Rb2Pm2PaSe6 (rubidium promethium protactinium selenide) [No. 12] | r2SCAN+rVV10 (remark: 4f levels left out) | energy above the ground-state hull: 8 meV/atom | ρ: 5.15 g/cm³ | net magnetic moment excluding 4f moments: 1 μB per formula unit | ΔEf with SOC: -1.902 eV per atom
Ba2SrCu3As3 (barium strontium copper arsenide) [No. 155], +1% [11-20] uniaxial strain | r2SCAN+D3(BJ)-ATM | density of states N(E) averaged over approximately EF ± 0.4 eV: 0.214 states/eV per atom | strain energy per atom: 0.820 meV/atom | uniaxial stress (tension positive): 1.149 GPa
YCo2Al2B (yttrium cobalt aluminum boride) [No. 123] | r2SCAN | magnetic polarization J: 0.18 T | spin polarization at EF: 23 %
Ca2Ir3PtSi4 [C222], Fe substituting for Ir (4-fold site), 1 in 9 | LDA | density of states N(E) averaged over approximately EF ± 0.4 eV: 0.497 states/eV per atom